When VGe (No. 198) is calculated with PBEsol+DMFT, the largest lasting magnetic moment of any d shell in the paramagnetic regime is 0.212 Bohr magnetons, the maximum equal-time d-shell moment is 1.911 Bohr magnetons and the QP mass enhancement is 1.295. When MnSnSe₄ (No. 12) is calculated with PBEsol+DMFT, the largest lasting magnetic moment of any d shell in the paramagnetic regime is 3.222 Bohr magnetons and the maximum equal-time d-shell moment is 3.446 Bohr magnetons.